Computed values

DFT-r2SCAN run on Ca2Fe2Co3C4 (calcium iron cobalt carbide) (Fmmm) finished: average Bader volume per Ca atom = 11.7 Å³, average Bader volume per Fe atom = 9.4 Å³, average Bader volume per Co atom = 11.0 Å³, average Bader volume per C atom = 10.2 Å³
DFT-r2SCAN run on HfPtCuZn intermetallic (F-43m) finished: average Bader volume per Hf atom = 12.7 Å³, average Bader volume per Pt atom = 22.4 Å³, average Bader volume per Cu atom = 14.1 Å³, average Bader volume per Zn atom = 12.6 Å³
DFT-r2SCAN run on Na2Sr2Tl intermetallic (I4/mmm) finished: average Bader volume per Na atom = 30.9 Å³, average Bader volume per Sr atom = 31.3 Å³, average Bader volume per Tl atom = 72.6 Å³
DFT-r2SCAN run on Sr2Pd5Cu5 intermetallic (Pmmm) finished: average Bader volume per Sr atom = 17.4 Å³, average Bader volume per Pd atom = 19.0 Å³, average Bader volume per Cu atom = 14.9 Å³